When Hf2RuGa2 (space group P4/mbm) is calculated with r²SCAN, the magnetisation is 0.031 T and the spin polarisation at Fermi level is 8 %.
When tetragonal strontium thioaluminate (space group #97) is calculated with revTPSS (remark: doubtful), the hole mass (harmonic mean over directions) is 1.355 m_e.
We ran r²SCAN on Mn6C2N (space group P-31m) and found that its resistivity times mean free path along worst axis is 16.3 ×10⁻¹⁶ Ω m² and its spin polarisation of current is 21 %.
When 2H delafossite copper(I) gallium oxide is calculated with LDA, the energy relative to the R-3m structure is 0.07 meV/atom.
When triclinic La7PdCl12 (space group #2) is calculated with r2SCAN+rVV10, the net moment is 0.15 μB per atom.
We ran r²SCAN on tetragonal CrAl3 (space group #139) and found that its states at the Fermi level per eV per atom of its element (Cr 3d) is 0.56 and its states at the Fermi level per eV per atom of its element (Al 3p) is 0.13.
We ran PET-OMAD-S (machine-learned potential) on hexagonal VMoN2 (space group #187) and found that its volume is 9.1 Å³ per atom.
When K2CoP4O12 (space group Cc) is calculated with r2SCAN+U, the other spins edge below the valence band top is 0.57 eV and the other spins edge above the conduction band bottom is 1.11 eV.
When PtC (space group Fm-3m) is calculated with r²SCAN, the root-mean-square Fermi velocity is 8.13 10⁵ m/s, the plasma frequency along a is 8.41 eV, the plasma frequency along b is 8.41 eV and the plasma frequency along c is 8.41 eV.
We ran r²SCAN on the (011) surface of LiNb2O5 (space group Cmcm) and found that its surface energy is 0.96 J/m².
When scacchite (manganese dichloride) is calculated with optB88-vdW, the volume is 22.6 Å³ per atom.
When hexagonal BeO (10-10) with an orthorhombic TaNi3 (100) overlayer is calculated with r2SCAN+rVV10 with HSE06 band edges (remark: this method failed a lab check: a barrier's change between two metals on one substrate), the electron barrier is 4.81 eV and the hole barrier is 4.78 eV.